First-principles data

## Rh3PdB2 (space group #6)
DFT-r2SCAN results
ΔE_hull: 32 meV per atom
cohesive energy (E_coh): 5.77 eV atom⁻¹
density of states at the Fermi level: 0.71 per eV per atom
γ_band: 10.02 mJ/(mol K²)
density: 9.99 g/cm^3

## aluminum arsenite (AlAsO3) (space group #148)
r2SCAN+rVV10, harmonic results
ratio of the frequencies just above and just below the lowest phonon gap in r2SCAN (1 for a gapless spectrum): 1.05
E_ZPE (r2SCAN): 81.5 meV per atom
r2SCAN vibrational entropy at 298 K: 72.5 J/(mol K)